PBEsol+DMFT predicts that Y4PdPtAl2 [Pmm2] (1 + 1 superlattice) has an electronic heat capacity coefficient γ of 19.848 mJ/(mol K²).